Computed values

PtBa in P6₃/mmc by r²SCAN with spin–orbit coupling (remark: The undoped crystal's own electrons and holes change the coefficient by 10 μV/K or more up to 10²¹ per cm³ at 300 K, up to 10²¹ at 600 K and up to 10²¹ at 900 K, and the second set's often at heavier doping and lower temperature too. Those values, of which some even have their sign reversed, hang on the overlap, and on giving electrons and holes the same relaxation time. HSE06 gives these bands no gap) => relaxation-time-normalized electrical conductivity of the undoped crystal at 300 K 91 ×10¹⁸ per Ω m s, relaxation-time-normalized electrical conductivity of the undoped crystal at 600 K 98 ×10¹⁸ per Ω m s, relaxation-time-normalized electrical conductivity of the undoped crystal at 900 K 110 ×10¹⁸ per Ω m s
Dy2ScAlO6 in P21/c by a fit to the RPA's screening (on r²SCAN's bands) => inverse screening length 1.46 Å⁻¹
antifluorite SnMg₂, V_Mg by hybrid DFT (HSE06) => E(0/-) - E_VBM 0.01 eV, E_CBM - E(0/-) 0.18 eV, E(-/2-) - E_VBM 0.06 eV, E_CBM - E(-/2-) 0.14 eV
Hf2GeSb in R3m by DFT (r2SCAN) => electric field gradient V_zz at Ge 4.00 ×10²¹ V/m², asymmetry parameter η of the Ge EFG tensor 0.00, magnitude of C_Q(Ge) 18.9 MHz, position of the highest-frequency peak in the germanium NQR spectrum 3.16 MHz, electric field gradient V_zz at Sb 2.10 ×10²¹ V/m², asymmetry parameter η of the Sb EFG tensor 0.00
InLaLi₂O₄ in I4̄2m by r²SCAN shifted to the HSE06 gap => long-wavelength index of refraction 1.93, optical permittivity ε_opt 3.74, real refractive index (589 nm) 1.97, static electronic birefringence 0.024, birefringence Δn at 589 nm 0.028, Abbe coefficient 33
Ga₂Sc₄O in P2₁/m by DFT (r2SCAN) => bulk elastic modulus 76 GPa
Lu2O3 in R-3c by DFT (r2SCAN) => electron polaron coupling constant α 1.62, polaron binding energy E_pol (electron) 119 meV, polaronic electron mass 0.56 m₀, Fröhlich polaron coupling constant for holes 4.99, binding energy E_pol of a hole polaron 383 meV, m* (hole polaron) 16 m₀
Cu₂TiGe in P4/mmm by DFT (r2SCAN) => lattice constant a 3.686 angstrom, length of lattice vector c 4.001 angstrom, density 7.560 g/cm3, mean nearest-neighbor separation 2.607 angstrom
Sc6Ge2SiS3 in C2/m by DFT (r2SCAN) => Fermi-level density of states 0.22 per eV per atom
CaPbTl2Se2I2 in R3m, on the lattice of CaPbTl2Se2Br2 by hybrid DFT (HSE06) => calculated energy band gap 1.40 eV
C₁₂H₄B₂Br₂Cl₄ in C2/c by hybrid DFT (HSE06) => calculated energy band gap 2.69 eV
cubic TiCoSb(110)/cubic BaSnO₃(110) heterojunction by r²SCAN+rVV10 with HSE06 band edges => valence band step from BaSnO₃ to TiCoSb 2.50 eV, conduction band step from BaSnO₃ to TiCoSb 1.31 eV
PbPt₂Ac in Pmma by DFT (r2SCAN) => volume-specific absorption cross-section σ_abs/V of a small sphere in H₂O (400–700 nm) 17 μm²/μm³, volume-specific absorption cross-section σ_abs/V of a small sphere in H₂O (700–1350 nm) 5.4 μm²/μm³
Sn₃Ag₂Ca in Immm by DFT (r2SCAN) => ⟨q_Bader⟩(Ca) 1.39 e, ⟨q_Bader⟩(Ag) -0.54 e, ⟨q_Bader⟩(Sn) -0.11 e
Li₆S₂Se in I4/mmm by mTASK => calculated energy band gap 5.38 eV
MoTiSe₄ in Cm, 2D slab, 4-layer stack by r²SCAN+D3(BJ)-ATM => DOS within ~0.2 eV of E_F 0.532 states/eV per atom